Calculated properties

r2SCAN meta-GGA gives Ga₄PdRu₂ (I4/mmm) an energy above hull of 85 meV/atom, a cohesive energy of 4.42 eV/atom, a states at Fermi level of 0.40 per eV per atom, an unenhanced Sommerfeld coefficient of 6.58 mJ/(mol K²) and a density of 9.21 g/cm³.
r2SCAN meta-GGA predicts that AuPd₆Sb₂ (C2/m) has an energy above hull of 70 meV/atom, a cohesive energy of 4.00 eV/atom, a states at Fermi level of 0.42 per eV per atom, an unenhanced Sommerfeld coefficient of 9.00 mJ/(mol K²), a density of 11.92 g/cm³ and a formation energy with spin-orbit coupling of -0.311 eV/atom.
PBEsol, harmonic, at constant volume predicts that Ir₃Ge₇ (Im3̄m) (element: Ge) has a harmonic heat capacity at 298 K by PBEsol of 235 J/(mol K).
r2SCAN+rVV10 gives AcNaS₂ (I4₁/amd) a vibrational entropy (50 K) of 18.4 J/(mol K), a vibrational entropy (100 K) of 54.0 J/(mol K), a vibrational entropy (200 K) of 109.6 J/(mol K), a vibrational entropy (298 K) of 146.4 J/(mol K), a vibrational entropy (600 K) of 214.4 J/(mol K) and a vibrational entropy (1000 K) of 264.8 J/(mol K).
PBEsol+DMFT predicts that the (100) surface of CoIr₂Mo (I4/mmm) (3.8 Å film) has an electronic heat capacity coefficient γ of 53.08 mJ/(mol K²).
PBEsol+DMFT gives the (110) surface of Z phase (CrTaN) (8.5 Å film) an electronic heat capacity coefficient γ of 4.191 mJ/(mol K²).
r2SCAN meta-GGA gives PtZrLi (Cmcm) an energy above hull of 0.0 meV/atom, a cohesive energy of 5.13 eV/atom, a states at Fermi level of 0.56 per eV per atom, an unenhanced Sommerfeld coefficient of 3.99 mJ/(mol K²), a density of 9.38 g/cm³ and a formation energy with spin-orbit coupling of -0.810 eV/atom.
PBEsol+DMFT at 600 K with a fixed double counting predicts that Sn₃Ti₅ (P6₃/mcm) has a magnetic ions' share of the states at the poorer edge of the gap by DMFT, taken as 0 if there is no gap or a wide band sets it of 0.00 % and an electronic heat capacity coefficient by DMFT of 22.16 mJ/(mol K²).
r2SCAN meta-GGA predicts that TiPdPtCu (F-43m) has an energy above hull of 82 meV/atom, a cohesive energy of 5.20 eV/atom, a states at Fermi level of 0.58 per eV per atom, an unenhanced Sommerfeld coefficient of 5.52 mJ/(mol K²), a density of 11.97 g/cm³ and a formation energy with spin-orbit coupling of -0.598 eV/atom.
r2SCAN+rVV10 gives PdK₂Se₂ (Immm) a vibrational entropy (50 K) of 26.5 J/(mol K), a vibrational entropy (100 K) of 77.0 J/(mol K), a vibrational entropy (200 K) of 150.0 J/(mol K), a vibrational entropy (298 K) of 197.0 J/(mol K), a vibrational entropy (600 K) of 282.5 J/(mol K) and a vibrational entropy (1000 K) of 346.0 J/(mol K).
r2SCAN meta-GGA gives BaCa2Zn2 (P21/m) an energy above hull of 75 meV/atom, a cohesive energy of 1.96 eV/atom, a states at Fermi level of 0.86 per eV per atom, an unenhanced Sommerfeld coefficient of 10.10 mJ/(mol K²) and a density of 3.44 g/cm³.
PBEsol+DMFT gives Pt2Pd2Ni5 (C2/m) an electronic heat capacity coefficient γ of 104.67 mJ/(mol K²).
r2SCAN meta-GGA gives Al₄Pd₂Y₃ (C2/m) an energy above hull of 65 meV/atom, a cohesive energy of 4.63 eV/atom, a states at Fermi level of 0.36 per eV per atom, an unenhanced Sommerfeld coefficient of 7.65 mJ/(mol K²) and a density of 5.22 g/cm³.
r2SCAN meta-GGA predicts that PtCoLa₄ (C2/c) has an energy above hull of 54 meV/atom, a cohesive energy of 4.80 eV/atom, a states at Fermi level of 0.74 per eV per atom, an unenhanced Sommerfeld coefficient of 10.50 mJ/(mol K²), a density of 7.51 g/cm³ and a formation energy with spin-orbit coupling of -0.436 eV/atom.
r2SCAN meta-GGA gives Ca2Nb2O7 (C2/m) an isochoric heat capacity (50 K) of 34 J/(mol K), an isochoric heat capacity (100 K) of 94 J/(mol K), an isochoric heat capacity (200 K) of 172 J/(mol K), an isochoric heat capacity (298 K) of 210 J/(mol K), an isochoric heat capacity (600 K) of 253 J/(mol K) and an isochoric heat capacity (1000 K) of 266 J/(mol K). Experimentally, Ca2Nb2O7 (phase not stated) has a heat capacity of 218.1 J/(mol K) (298.15 K).
r2SCAN meta-GGA predicts that Zn₂Y₅ (C2/c) has an energy above hull of 57 meV/atom, a cohesive energy of 3.54 eV/atom, a states at Fermi level of 0.65 per eV per atom, an unenhanced Sommerfeld coefficient of 10.71 mJ/(mol K²) and a density of 4.88 g/cm³.
PBEsol+DMFT gives Rh₂YB₂C (I4/mmm) an electronic heat capacity coefficient γ of 4.560 mJ/(mol K²).
PBEsol+DMFT gives Cu3Au-type Pt₃V an electronic heat capacity coefficient γ of 40.28 mJ/(mol K²).
r2SCAN+U predicts that RhCu₂BaF₈ (C2/m) has an energy above hull of 166 meV/atom, a states at Fermi level of 0.51 per eV per atom, an unenhanced Sommerfeld coefficient of 14.5 mJ/(mol K²) and a density of 5.01 g/cm³.
r2SCAN meta-GGA gives GaFe₂Ca (Pmma) an energy above hull of 139 meV/atom, a cohesive energy of 3.69 eV/atom, a states at Fermi level of 0.60 per eV per atom, an unenhanced Sommerfeld coefficient of 5.72 mJ/(mol K²) and a density of 5.12 g/cm³.
r2SCAN meta-GGA gives CuPd₁₄Si (Amm2) an energy above hull of 55 meV/atom, a cohesive energy of 4.24 eV/atom, a states at Fermi level of 1.12 per eV per atom, an unenhanced Sommerfeld coefficient of 42.1 mJ/(mol K²) and a density of 11.21 g/cm³.
r2SCAN meta-GGA predicts that Ti6Co5Ga (Immm) has an energy above hull of 32 meV/atom, a cohesive energy of 4.95 eV/atom, a states at Fermi level of 0.71 per eV per atom, an unenhanced Sommerfeld coefficient of 20.2 mJ/(mol K²) and a density of 6.56 g/cm³.
r2SCAN meta-GGA gives Sn₈AlLa₄ (Pmm2) an energy above hull of 17 meV/atom, a cohesive energy of 4.15 eV/atom, a states at Fermi level of 0.34 per eV per atom, an unenhanced Sommerfeld coefficient of 10.4 mJ/(mol K²), a density of 6.74 g/cm³ and a formation energy with spin-orbit coupling of -0.656 eV/atom.
PBEsol+DMFT predicts that Pd₄CoFeTa₂ (Cmmm) has an electronic heat capacity coefficient γ of 89.12 mJ/(mol K²).